Simulation summary

## Cu$_2$BeSiTe$_4$ in I$\bar{4}$2m
r²SCAN+rVV10 results
elongation of the equilibrium shape: 1.06
flatness of the equilibrium shape: 1
share of the equilibrium shape on its main form of face: 47 %
mean surface energy of the equilibrium shape: 0.55 J/m²
formation energy of a 5 nm particle: -0.058 eV per atom
sphericity of the equilibrium shape: 0.95

## In$_2$BiTe in I4$_1$/amd
r²SCAN+rVV10 results
elongation of the equilibrium shape: 1
flatness of the equilibrium shape: 1.06
mean surface energy of the equilibrium shape: 0.461 J/m²
formation energy of a 5 nm particle: -0.097 eV per atom
sphericity of the equilibrium shape: 0.90

## CsHg$_2$ in Imma
r²SCAN+rVV10 results
elongation of the equilibrium shape: 1.33
flatness of the equilibrium shape: 1.074
share of the equilibrium shape on its main form of face: 50 %
mean surface energy of the equilibrium shape: 0.28 J/m²
formation energy of a 5 nm particle: -0.201 eV per atom
sphericity of the equilibrium shape: 0.91